PET-OMAD-S (machine-learned potential) gives In2AlPAs2 (space group I-4m2) a softest optical mode frequency at q = 0 (negative if unstable) of 57.57 cm⁻¹.